DFT results

ZrSSe (No. 31) | PET-OMat-S+D3(BJ) (machine-learned potential) | conventional cell volume (Z = 4) 281.8 Å³ | volume per atom 23.48 Å³
NaAgO2 (No. 12) | SCAN | volume of the conventional unit cell 101.8 Å³ | number of atoms in the cell 8
Pb6SnSe7 (No. 148) | DFT-PBEsol | unit cell volume (hexagonal axes) 1180 Å³ | number of atoms in the cell 42
Hg4SnS4Te (R3m) | DFT-HSE06 | cell volume (hexagonal axes) 684.2 Å³ | number of atoms in the cell 30
LiC2S2 (No. 12) | optB88-vdW | cell volume V (20 atoms) 361.2 Å³ | volume per atom 18.06 Å³
In7GaAs4Bi4 (Pm) | DFT-r2SCAN | unit-cell volume 520.3 Å³ | number of atoms in the cell 16 | volume per atom 32.52 Å³
ScGeS3 (R-3) | DFT-r2SCAN | unit cell volume (hexagonal axes, Z = 6) 679.8 Å³ | volume per atom 22.66 Å³
ordered AlAs0.2Sb0.8 (No. 44) | DFT-PBEsol | cell volume V 556.1 Å³ | number of atoms in the cell 20
TiAuZnGa (P-1) | r2SCAN+D3(BJ)-ATM | unit-cell volume 61.88 Å³ | number of formula units Z 1
Sn3S5Se (No. 157) | r2SCAN+D3(BJ) | volume of the unit cell 212.4 Å³ | number of formula units Z 1 | volume per atom 23.60 Å³
C18H34N4NiO14 (P-1) | r2SCAN+rVV10 | unit cell volume 612.0 Å³ | number of formula units Z 1 | volume per atom 8.620 Å³
Zr2CuGa3 (No. 69) | DFT-r2SCAN | cell volume 810.2 Å³ | number of formula units Z 8